DFT results

## tetragonal Ru2Sn3, (1 0 0) slab, outermost layer a half-occupied layer of Sn, subsurface Sn and 2 Ru
r2SCAN meta-GGA results
average surface energy of the two slab faces: 1.82 J/m²
mean surface stress (fxx + fyy)/2 (tension positive): 1.9 N/m

## CsMnMo2O8 in C2/m, #12
r2SCAN+U results
mean-field ordering temperature: 14 K
Curie–Weiss temperature: -10 K

## Mn4ZnGaN2 in P-6m2, #187
r2SCAN meta-GGA results
d ln M/d ln V: 1.20
modulus of hydrostatic compression: 80.0 GPa

## ScCo2Ga4 in R-3m, #166
r2SCAN meta-GGA results
bulk elastic modulus: 130 GPa

## Y2Ir2O7 in Fd-3m
r2SCAN meta-GGA results
arithmetic mean of the phonon frequencies: 358 cm⁻¹
Debye temperature ΘD based on the mean phonon frequency ⟨ω⟩: 686 K
widest phononic band gap: 28 cm⁻¹
E_ZPE: 66.5 meV atom⁻¹
gravimetric heat capacity at constant volume (298 K): 0.311 J/(g K)

## CaGe2O5 in Pbam, Co on Ge's site, site 4e at 0 0 0.25
r2SCAN with HSE06 band edges results
free-to-bound emission linewidth at 300 K (hole capture in charge state -1): 0.56 eV

## Y6IrAs2 in P-62m, #189
r2SCAN+rVV10 results
m(Ir): 0.10 μB

## Ru4Pt in P63/mmc, #194
DFT (PBEsol) results
electronic density of states near the Fermi level (within about 0.2 eV): 0.939 states/eV per atom